DFT results

We ran r²SCAN on CaLaPd<sub>2</sub> [Amm2] and found that its E_above_hull is 0.0 meV/atom, its atomization energy per atom is 4.34 eV per atom, its total DOS at the Fermi energy is 0.55 per eV per atom, its bare linear specific-heat coefficient γ<sub>b</sub> is 5.20 mJ/(mol K²) and its calculated density is 6.66 g/cm³. We ran r2SCAN+U on Ba<sub>2</sub>CaCuMn<sub>2</sub>F<sub>14</sub> [C2/c] and found that its heat capacity C<sub>v</sub> at 50 K is 96 J/(mol K), its heat capacity C<sub>v</sub> at 100 K is 228 J/(mol K), its heat capacity C<sub>v</sub> at 200 K is 370 J/(mol K), its heat capacity C<sub>v</sub> at 298 K is 428 J/(mol K), its heat capacity C<sub>v</sub> at 600 K is 478 J/(mol K) and its heat capacity C<sub>v</sub> at 1000 K is 492 J/(mol K). When PdCu<sub>3</sub>Au<sub>4</sub> [P4/mmm] is calculated with r²SCAN, the E_above_hull is 10 meV/atom, the atomization energy per atom is 3.76 eV per atom, the total DOS at the Fermi energy is 0.30 per eV per atom, the bare linear specific-heat coefficient γ<sub>b</sub> is 5.60 mJ/(mol K²), the calculated density is 15.08 g/cm³ and the formation enthalpy with spin-orbit coupling is -0.091 eV per atom. We ran r²SCAN on LaRhSi2 [Cmcm] and found that its E_above_hull is 5 meV/atom, its atomization energy per atom is 5.67 eV per atom, its total DOS at the Fermi energy is 0.48 per eV per atom, its bare linear specific-heat coefficient γ<sub>b</sub> is 4.52 mJ/(mol K²) and its calculated density is 6.40 g/cm³. When AuAsSe [Cm] is calculated with r2SCAN+rVV10, the E_above_hull is 43 meV/atom, the atomization energy per atom is 3.25 eV per atom, the total DOS at the Fermi energy is 0.16 per eV per atom, the bare linear specific-heat coefficient γ<sub>b</sub> is 1.14 mJ/(mol K²), the calculated density is 8.66 g/cm³ and the formation enthalpy with spin-orbit coupling is -0.066 eV per atom. When FeCuZn<sub>6</sub> [P4/mmm] is calculated with r²SCAN, the E_above_hull is 32 meV/atom, the atomization energy per atom is 2.20 eV per atom, the total DOS at the Fermi energy is 0.31 per eV per atom, the bare linear specific-heat coefficient γ<sub>b</sub> is 5.92 mJ/(mol K²) and the calculated density is 8.09 g/cm³. We ran r²SCAN on LaPd6Sn [P4/mmm] and found that its E_above_hull is 24 meV/atom, its atomization energy per atom is 4.61 eV per atom, its total DOS at the Fermi energy is 0.24 per eV per atom, its bare linear specific-heat coefficient γ<sub>b</sub> is 4.48 mJ/(mol K²), its calculated density is 10.74 g/cm³ and its formation enthalpy with spin-orbit coupling is -0.631 eV per atom. When Cu<sub>5</sub>Ga<sub>6</sub> [Immm] is calculated with r²SCAN, the E_above_hull is 112 meV/atom, the atomization energy per atom is 3.32 eV per atom, the total DOS at the Fermi energy is 0.27 per eV per atom, the bare linear specific-heat coefficient γ<sub>b</sub> is 7.0 mJ/(mol K²) and the calculated density is 7.90 g/cm³.